DFT results

crystal; space group; theory; remark; result
Al7 As6 Ga1 Sb2; Pm; PET-OMAD-S (machine-learned potential); -; "volume of the unit cell 388.9 Å³; number of formula units Z 1; volume per atom 24.30 Å³"
Au1 Cu1 V10; C2/m; r²SCAN; -; "volume of the unit cell 321.8 Å³; number of atoms in the cell 24; volume per atom 13.41 Å³"
Al1 As2 Ga2 Sb1; Cm; SevenNet-0 (machine-learned potential); -; "volume of the unit cell 307.1 Å³; number of atoms in the cell 12"
GeH3BrClF; Pnma; r2SCAN+rVV10; -; "volume of the unit cell 533.3 Å³; number of atoms in the cell 28; volume per atom 19.05 Å³"
Ce1 F5 Li1; I4₁/a; r²SCAN; -; volume of the unit cell (112 atoms) 1417 Å³
L12 ScRh₃; -; BLYP; -; volume of the unit cell (Z = 1) 63.44 Å³
B1 Mn3 Os1; P4mm; r²SCAN; -; "volume of the unit cell 60.15 Å³; number of atoms in the cell 5; volume per atom 12.03 Å³"
CsNa2P11; R32; r²SCAN; -; "volume of the unit cell (hexagonal axes) 1153 Å³; number of formula units Z 3"
Al₂S₃ (dialuminum trisulfide); Imm2; r²SCAN; -; "volume of the unit cell 219.4 Å³; number of atoms in the cell 10"
Li1 Sc1 Si2 Zn2; P-3m1; r²SCAN; -; "volume of the unit cell 94.08 Å³; number of atoms in the cell 6"
CsLi3O2; P-3m1; r²SCAN; -; "volume of the unit cell 73.74 Å³; number of atoms in the cell 6"
F1 P1 V1; Cmmm; PW91; not the ground state; volume of the unit cell (12 atoms) 179.6 Å³
H2SO4; P212121; SevenNet-l3i5+D3(BJ) (machine-learned potential); -; volume of the unit cell (28 atoms) 295.7 Å³
Cs2 Ge1 Mg1 S4; I-42m; PBEsol+D3; -; "volume of the unit cell 434.4 Å³; number of atoms in the cell 16"
Ag1 K3 O2; Ibam; MACE-MPA-0 (machine-learned potential); -; volume of the unit cell (24 atoms) 523.9 Å³
Sc3Zn3N; Fd-3m; r²SCAN; -; "volume of the unit cell 1726 Å³; number of atoms in the cell 112"
CsCl-type CoFe; -; GGA-PBEsol; -; "volume of the unit cell (2 atoms) 21.92 Å³; volume per atom 10.96 Å³"
Al15 As31 Ga16 Si2; R3m; r2SCANh; -; "volume of the unit cell (hexagonal axes, Z = 3) 4353 Å³; volume per atom 22.67 Å³"
Cs2 Ni1 Pt2 Se4; Fmmm; r2SCAN+rVV10; -; "volume of the unit cell 1006 Å³; number of atoms in the cell 36; volume per atom 27.94 Å³"
GaBr₃ (gallium bromide); P2₁/c; vdW-DF3-opt2; -; "volume of the unit cell 500.5 Å³; number of formula units Z 4; volume per atom 31.28 Å³"
Ba1 Ge3 O9 Zr1; P-6c2; r²SCAN; -; "volume of the unit cell 438.5 Å³; number of formula units Z 2"
Ir1 Nb1 Ru5 Ta1; Pmm2; GGA-PBE; -; volume of the unit cell (Z = 1) 118.4 Å³
N3 V1 W1; Fddd; r²SCAN; -; volume of the unit cell (Z = 16) 828.0 Å³
C1 Fe1 Si1; C2/m; GGA-PBEsol; not the ground state; volume of the unit cell (12 atoms) 113.1 Å³